Crystal & Symmetry & Case & Theory & Remark & Surface energy [J/m²] \\
\hline
ordered AgGaTe0.5Se1.5 & No. 5 & (11-1) slab & r²SCAN+rVV10 & - & 0.44 \\
tetragonal lanthanum oxide fluoride & - & (101) slab & r²SCAN & - & 0.66 \\
Tb3CuSnS7 & No. 173 & (0001) slab & r²SCAN & may be polar & 0.78 \\
AlSnF5 & No. 13 & (010) slab & r²SCAN & - & 0.04 \\